DFT results

We ran DFT (PBEsol) on SrMgAsCl in R3m and found that its cell volume (hexagonal axes) is 322.4 Å³, its number of formula units Z is 3 and its volume per atom is 26.87 Å³. When Ba4Ag3 in R-3m is calculated with DFT (r2SCAN), the cell volume (hexagonal axes, 21 atoms) is 814.4 Å³. We ran MACE-MPA-0 (machine-learned potential) on Mn$_3$Co$_2$Ni$_7$ in P2/m and found that its conventional cell volume is 137.1 Å³ and its number of atoms in the cell is 12. We ran PET-OMat-S (machine-learned potential) on SrZrO3 in R-3c and found that its volume of the unit cell (hexagonal axes) is 426.5 Å³, its number of formula units Z is 6 and its volume per atom is 14.22 Å³. We ran MS-B86bl on Ru$_2$PtAl$_3$ in Cmmm and found that its unit-cell volume (Z = 2) is 162.4 Å³. When matlockite-type PbBrF is calculated with DFT (r2SCAN), the volume of the unit cell (Z = 2) is 135.1 Å³ and the volume per atom is 22.51 Å³. When Mo$_3$Si$_4$ in I4/mmm is calculated with DFT (r2SCAN), the conventional cell volume is 191.6 Å³ and the number of formula units Z is 2. When RbAuO$_2$ in Cmcm is calculated with hybrid DFT (HSE06), the volume of the unit cell is 354.1 Å³, the number of formula units Z is 4 and the volume per atom is 22.13 Å³. We ran DFT (r2SCAN) on CaAgPO$_4$ in Cmcm and found that its cell volume (Z = 4) is 359.2 Å³. We ran PET-OMat-S (machine-learned potential) on HfZrSi$_2$ in Pmc2$_1$ and found that its cell volume V is 139.5 Å³ and its number of formula units Z is 2. When U$_4$Al$_7$Si$_5$ in I4/mmm is calculated with DFT (r2SCAN), the cell volume V (64 atoms) is 1171 Å³. When YHf$_3$N$_4$ in P6$_3$/mmc is calculated with DFT (r2SCAN), the conventional cell volume is 195.4 Å³ and the number of atoms in the cell is 16. We ran MS0 on Cs$_2$Mg$_2$SnTe$_4$ in C2/m and found that its cell volume V is 699.2 Å³ and its number of formula units Z is 2. We ran DFT (r2SCAN) on Rh3Ag2Sb in P-3m1 and found that its conventional cell volume is 94.75 Å³ and its number of formula units Z is 1. When Hg$_2$MgTe$_3$ in P-3m1 is calculated with LAK, the cell volume (6 atoms) is 180.8 Å³. When RaO in P6$_3$/mmc is calculated with r²SCAN-L, the unit-cell volume is 90.52 Å³ and the number of formula units Z is 2.